Calculated properties

PtCdNa2O4 [P2/m, No. 10] was studied in r2SCAN meta-GGA, where its nearest neighbours (Pt–O) equals 2.06 Å, its nearest neighbours (Cd–O) equals 2.26 Å and its nearest neighbours (Na–O) equals 2.32 Å.

Within r2SCAN meta-GGA, Ag2ZrAl [Fm-3m] is found to have a nearest neighbours (Ag–Al) of 2.86 Å and a nearest neighbours (Ag–Zr) of 2.86 Å.